DFT results

C3H7N5O6 [P-1, no. 2] was studied in r2SCAN+rVV10 shifted to the HSE06 gap, where its refractive index at long wavelengths equals 1.67, its electronic permittivity equals 2.80, its refractive index at 589 nm equals 1.70, its birefringence at long wavelengths equals 0.403, its birefringence at 589 nm equals 0.441 and its Abbe number equals 30.

Within r2SCAN shifted to the HSE06 gap, GaNpO4(OH)2 [P-1] is found to have a refractive index at long wavelengths of 2.07, an electronic permittivity of 4.28, a refractive index at 589 nm of 2.14, a birefringence at long wavelengths of 0.391, a birefringence at 589 nm of 0.433 and a Abbe number of 19.

FeAlTeO6 [P-31c, no. 163] was studied in r2SCAN+U shifted to the HSE06 gap, where its refractive index at long wavelengths equals 2.02, its electronic permittivity equals 4.10, its refractive index at 589 nm equals 2.09, its birefringence at long wavelengths equals 0.023, its birefringence at 589 nm equals 0.008 and its Abbe number equals 19.

Na2YUTe4 [P2/m] was studied in r2SCAN+rVV10 shifted to the HSE06 gap, where its refractive index at long wavelengths equals 2.83, its electronic permittivity equals 8.00, its refractive index at 589 nm equals 2.53, its birefringence at long wavelengths equals 0.500, its birefringence at 589 nm equals 0.248 and its onset of direct absorption at 1 per μm equals 0.87 eV.